Simulation summary

At the r2SCAN+rVV10 shifted to the HSE06 gap level, monoclinic Tm5CsTe8 (C2/m) (remark: 4f levels left out) shows a calculated E_onset − Eg of 0.45 eV, a direct optical absorption onset E_onset at 10 μm⁻¹ of 2.55 eV, an α at 589 nm (direct transitions only) of 0.92 per μm and an ideal solar cell efficiency for a 0.5 μm thick absorber with direct absorption only of 16.6 %.